Simulation summary

Mn2NiRh5 [Pbam] / DFT-r2SCAN / quadrupole coupling size (Ni) 4.01 MHz / highest NQR line (Ni) 2.17 MHz